La$_4$CuTe$_3$ [Cmmm, No. 65] | r2SCAN+rVV10 | volume of the conventional unit cell: 519.5 Å³ | number of atoms in the cell: 16
IrPdNi4Ge4Si2 [I4mm, #107] | DFT-r2SCAN | volume of the conventional unit cell: 330.8 Å³ | number of formula units Z: 2
Sc$_2$PdHgSn$_2$ [R3m, No. 160] | DFT-HSE06 | volume of the conventional unit cell (hexagonal axes, 18 atoms): 410.2 Å³
Ba2Mg2Ag2AlGa [Pm] | PET-OMAD-S (machine-learned potential) | volume of the conventional unit cell: 224.7 Å³ | number of formula units Z: 1 | volume per atom: 28.09 Å³
BaCrRuH$_6$ [C2/c, No. 15] | DFT-r2SCAN | volume of the conventional unit cell: 482.0 Å³ | number of formula units Z: 4
arsenic sulfoiodide (AsSI) [C2/m, No. 12] | DFT (LDA) | volume of the conventional unit cell: 306.1 Å³ | number of formula units Z: 4
ordered InP$_{0.25}$As$_{0.75}$ [Amm2, No. 38] | r2SCAN+rVV10 | volume of the conventional unit cell (16 atoms): 439.0 Å³ | volume per atom: 27.44 Å³
Cd$_4$Zn$_2$Se$_3$STe$_2$ [C2, No. 5] | DFT-PBEsol | volume of the conventional unit cell (24 atoms): 656.9 Å³